Computed values

crystal  symmetry  method  result
B7N4P3  I-4m2  DFT (PBEsol)  unit cell volume (28 atoms) 226.1 Å³
monoclinic ZrHfSiO6  P2, #3  MACE-MPA-0 (machine-learned potential)  unit cell volume (9 atoms) 190.7 Å³
tetragonal RbKNa2Se2  P4mm, #99  HSE06 hybrid DFT  unit cell volume 181.1 Å³; number of formula units Z 1
orthorhombic BaNi2GeSi  Amm2, #38  r²SCAN+rVV10  unit cell volume 396.0 Å³; number of formula units Z 4
tetragonal Mg2YZn3  P4/mmm, #123  HSE12s  unit cell volume 119.2 Å³; number of formula units Z 1
orthorhombic CN2S2Cl2  Cmme, #67  r²SCAN+D4  unit cell volume 567.3 Å³; number of atoms in the cell 28
TaO  R-3m  PET-MAD-S 1.6 (machine-learned potential)  unit cell volume (hexagonal axes) 66.03 Å³; number of formula units Z 3; volume per atom 11.00 Å³
Sn2Pb3Si3  Amm2  DFT (PBEsol)  unit cell volume (16 atoms) 493.6 Å³; volume per atom 30.85 Å³